{"compound": "gadolinium manganese silicide (GdMn₂Si₂)", "space_group": "I4/mmm", "system": "+1.6% (001) biaxial strain, out-of-plane dimension fixed", "method": "r²SCAN", "remark": "doubtful: the cells may be in different spin or electronic states, so their differences needn't come from the stated change", "density of states within about 0.2 eV of the Fermi level [states/eV per atom]": 0.576, "spin polarisation near the Fermi level [%]": -23.39, "energy relative to the unstrained cell [meV/atom]": -3.052, "mean in-plane stress, positive in tension [GPa]": -3.768}
{"compound": "Br₂K₈O₃", "space_group": "C2/m", "method": "r2SCAN+rVV10", "hole mass (along c) [m_e]": 8.9, "hole mass (along b) [m_e]": 17}
{"compound": "intermetallic Li₂SrCaBi₂", "space_group": "P-3m1", "method": "PET-MAD-S 1.6 (machine-learned potential)", "formation energy [eV/atom]": -0.99}
{"compound": "calcium cerium molybdenum oxide (Ca₂CeMoO₆)", "space_group": "P2₁/c", "method": "r2SCAN+U", "energy above hull [meV/atom]": 63, "density [g/cm³]": 5.12}
{"compound": "strontium iridium nickel antimonide (SrIrNiSb₂)", "space_group": "P4/nmm", "system": "(100) facet, film 9.1 angstroms in thickness", "method": "r²SCAN", "work function [eV]": 4.00}
{"compound": "ruthenium zinc silicide (Ru₃Zn₂Si)", "space_group": "Cmmm", "system": "lattice parameters set to Ru₃Al₂Si values", "method": "HSE06", "lowest optical phonon at the zone centre (negative if imaginary) [cm⁻¹]": 59.85}
{"compound": "barium strontium tantalum oxide (Ba₅Sr₂Ta₃O₁₅)", "space_group": "I4", "method": "r²SCAN", "states at Fermi level with spin-orbit coupling [per eV per atom]": 0.37}
{"compound": "ClMoO₄Sm", "space_group": "C2/m", "method": "HSE06", "remark": "4f levels left out", "calculated band gap [eV]": 3.90}
{"compound": "Al₄Ga₄Se₇Te", "space_group": "P3m1", "system": "+2% [11-20] uniaxial strain", "method": "optPBE-vdW", "calculated band gap [eV]": 0.71}
{"compound": "(100) intermetallic PdAgAu₂ surface", "space_group": "P4/mmm", "system": "terminated by PdAu over AgAu and, on the other side, terminated by AgAu over PdAu", "method": "r²SCAN", "mean surface energy [J/m²]": 1.26, "mean tensile surface stress averaged over directions [N/m]": 1.9}
{"compound": "FGaO", "space_group": "P4₁2₁2", "system": "for T = 300 K", "method": "r²SCAN", "frequency below which heat is carried in 100 nm grains (50%) [cm-1]": 102, "frequency below which heat is carried in 100 nm grains (90%) [cm-1]": 244}
{"compound": "scandium cobalt germanide (ScCo₂Ge₂)", "space_group": "I4/mmm", "method": "r²SCAN", "formation energy [eV/atom]": -0.45}
{"compound": "scandium platinum silicide (Sc₂Pt₃Si₂)", "space_group": "Pbam", "system": "(010) facet", "method": "r²SCAN", "work function [eV]": 3.68}
{"compound": "intermetallic K₃NaZn₂Sn₂", "space_group": "Pm", "method": "r²SCAN", "calculated band gap [eV]": 0.31}
{"compound": "cadmium beryllium selenide (CdBeSe₂)", "space_group": "Pmc2₁", "method": "r²SCAN", "remark": "signs depend on the cell's orientation", "electrons' part of the Pockels coefficient (r33) [pm/V]": -2.14, "electrons' part of the Pockels coefficient (r23) [pm/V]": 1.12, "electrons' part of the Pockels coefficient (r42) [pm/V]": 1.13, "electrons' part of the Pockels coefficient (r51) [pm/V]": 0.37, "electrons' part of the Pockels coefficient (r13) [pm/V]": 0.39}
{"compound": "strontium aluminum oxide (SrAl₁₂O₁₉)", "space_group": "P6₃mc", "method": "r²SCAN", "mean on site force constant (Sr) [N/m]": 110, "mean on site force constant (Al) [N/m]": 366, "mean on site force constant (O) [N/m]": 294}